{"formula": "Ag2ZnGeSe4", "sg": "I-4, no. 82", "case": "temp. 300 K", "xc": "r2SCAN meta-GGA", "median free path ℓ of the phonons that carry heat [nm]": 4.8, "median velocity of the phonons responsible for heat conduction [km/s]": 1.3, "median heat-carrier lifetime [ps]": 3.9}
{"formula": "BaBi6O4(PO4)4", "sg": "P-1, no. 2", "case": "temp. 300 K", "xc": "r2SCAN meta-GGA", "median free path ℓ of the phonons that carry heat [nm]": 4.6, "median velocity of the phonons responsible for heat conduction [km/s]": 1.7, "median heat-carrier lifetime [ps]": 3.1}
{"formula": "ZnIrAsO6", "sg": "P-31c, no. 163", "case": "temp. 600 K", "xc": "r2SCAN meta-GGA", "median free path ℓ of the phonons that carry heat [nm]": 16, "median velocity of the phonons responsible for heat conduction [km/s]": 2.9, "median heat-carrier lifetime [ps]": 4.6}
{"formula": "BaMn(CO3)F2", "sg": "P6_3/m, no. 176", "case": "temp. 300 K", "xc": "r2SCAN+U", "median free path ℓ of the phonons that carry heat [nm]": 6.4, "median velocity of the phonons responsible for heat conduction [km/s]": 2.4, "median heat-carrier lifetime [ps]": 2.6}
{"formula": "3R-tungsten diselenide", "sg": "R3m, no. 160", "case": "temp. 600 K", "xc": "r2SCAN+rVV10", "median free path ℓ of the phonons that carry heat [nm]": 63, "median velocity of the phonons responsible for heat conduction [km/s]": 2.6, "median heat-carrier lifetime [ps]": 21}
{"formula": "MgNiF5", "sg": "P2_1/c, no. 14", "case": "temp. 600 K", "xc": "r2SCAN+U", "median free path ℓ of the phonons that carry heat [nm]": 9.4, "median velocity of the phonons responsible for heat conduction [km/s]": 3.0, "median heat-carrier lifetime [ps]": 2.6}
{"formula": "K3PuO4(OH)2·2H2O", "sg": "P21/c", "case": "at 300 K", "xc": "r2SCAN meta-GGA", "median free path ℓ of the phonons that carry heat [nm]": 8.6, "median velocity of the phonons responsible for heat conduction [km/s]": 1.8}
{"formula": "InNbO4 (indium niobate)", "sg": "C2/m, no. 12", "case": "temp. 300 K", "xc": "r2SCAN meta-GGA", "median free path ℓ of the phonons that carry heat [nm]": 36, "median velocity of the phonons responsible for heat conduction [km/s]": 2.9, "median heat-carrier lifetime [ps]": 8.5}